Ta5Sr6O18 [R-3] by r2SCAN -> volume 13 Å³/atom